Task: estimate the r2SCAN result for In6Cu6Ca (space group Immm).
Answer: partial DOS of Ca 3d states at E_F per eV and Ca atom 0.48, partial DOS of Cu 3d states at E_F per eV and Cu atom 0.088, partial DOS of In 5s states at E_F per eV and In atom 0.057 and partial DOS of In 5p states at E_F per eV and In atom 0.33

Q: What does r2SCAN give for Y5Cu2Ga (space group I4/mcm)?
A: The partial DOS of Y 4d states at E_F per eV and Y atom is 1.35, the partial DOS of Cu 3d states at E_F per eV and Cu atom is 0.11, the partial DOS of Ga 4s states at E_F per eV and Ga atom is 0.047 and the partial DOS of Ga 4p states at E_F per eV and Ga atom is 0.71.